## O$_{12}$SbSc$_{6}$ (space group R-3, no. 148)
r²SCAN results
total spin mag. moment incl. SO coupling: 1.00 μB per formula unit

## UFeAl (space group Amm2)
r²SCAN results
total spin mag. moment incl. SO coupling: 0.74 μB per formula unit